Crystal & Space group & Functional & Result & experiment \\
\hline
iron titanium trioxide (FeTiO$_{3}$) & P1, triclinic & r2SCAN+U+rVV10 & theoretical density 4.78 g/cm3; energy above the convex hull of competing phases 22 meV atom⁻¹ & FeTiO3 (ilmenite, R-3): density = 4.7 g/cm³ (from specific gravity) \\
La$_{2}$NSeF & Cmme, orthorhombic & r2SCAN & theoretical density 6.01 g/cm3; cohesive energy 5.94 eV per atom & - \\
La4As3 & I-43d & r2SCAN+rVV10 & theoretical density 6.70 g/cm3; energy above the convex hull of competing phases 21 meV atom⁻¹; cohesive energy 5.28 eV per atom; DOS at E$_{F}$ 1.05 per eV per atom & - \\
sodium tetrathioantimonate (Na$_{3}$SbS$_{4}$) & I$\bar{4}$2m, tetragonal & r2SCAN & theoretical density 2.31 g/cm3; energy above the convex hull of competing phases 37 meV atom⁻¹; cohesive energy 3.10 eV per atom & - \\
CsCa(OH)$_{3}$ & R3c, rhombohedral & r2SCAN & theoretical density 3.48 g/cm3; energy above the convex hull of competing phases 13 meV atom⁻¹; cohesive energy 4.06 eV per atom & - \\
BaMgNH & R3m, rhombohedral & r2SCAN & theoretical density 4.28 g/cm3; energy above the convex hull of competing phases 173 meV atom⁻¹; cohesive energy 3.32 eV per atom & - \\
Ni$_{3}$SnIn$_{2}$ & P$\bar{6}$m2, hexagonal & PBEsol & theoretical density 8.659 g/cm3; average distance from each atom to its closest neighbor 2.603 Å; lattice parameter a 5.220 Å; c-axis lattice parameter 4.262 Å; average Sn-site bond length (6 nearest neighbors) 2.605 Å & - \\
MnAsTe & P2$_{1}$/c, monoclinic & r2SCAN & theoretical density 5.98 g/cm3; cohesive energy 3.09 eV per atom; DOS at E$_{F}$ 0.22 per eV per atom & - \\
B2 LiAg & - & r2SCAN & theoretical density 6.14 g/cm3; cohesive energy 2.38 eV per atom; DOS at E$_{F}$ 0.28 per eV per atom & density = 5.99 g/cm³ (CsCl type) \\
magnesium orthotellurate (Mg$_{3}$TeO$_{6}$) & R$\bar{3}$, rhombohedral & r2SCAN & theoretical density 4.47 g/cm3; cohesive energy 4.78 eV per atom & density = 4.45 g/cm³ (single crystal, X-ray density, X-ray diffraction) \\
Mn2ScSbO6 & R3 & r2SCAN & theoretical density 5.36 g/cm3; energy above the convex hull of competing phases 55 meV atom⁻¹; cohesive energy 5.32 eV per atom & - \\
AcCuSb$_{2}$ & P4/nmm, tetragonal & r2SCAN+rVV10 & theoretical density 8.35 g/cm3; energy above the convex hull of competing phases -11 meV atom⁻¹; cohesive energy 4.20 eV per atom; DOS at E$_{F}$ 0.37 per eV per atom & - \\
NaAuTe & Pmma, orthorhombic & r2SCAN & theoretical density 6.35 g/cm3; energy above the convex hull of competing phases 15 meV atom⁻¹; cohesive energy 2.87 eV per atom & - \\
RuOsSi$_{2}$ & Fm$\bar{3}$m, cubic & r2SCAN & theoretical density 11.53 g/cm3; energy above the convex hull of competing phases 14 meV atom⁻¹; cohesive energy 6.44 eV per atom; DOS at E$_{F}$ 0.12 per eV per atom & - \\
CsBaRu$_{4}$P$_{4}$ & P4/mmm, tetragonal & PBE & theoretical density 6.12 g/cm3; energy above the convex hull of competing phases -9 meV atom⁻¹; cohesive energy 5.16 eV per atom; DOS at E$_{F}$ 0.36 per eV per atom & - \\
anatase hafnium(IV) oxide & I4$_{1}$/amd, tetragonal & r2SCAN & theoretical density 8.32 g/cm3; energy above the convex hull of competing phases 33 meV atom⁻¹; cohesive energy 7.78 eV per atom & HfO2 (monoclinic, P21/c): cohesive energy = 7.6959 eV per atom (0 K); HfO2 (tetragonal, P42/nmc): density = 10.01 g/cm³ (theoretical density) \\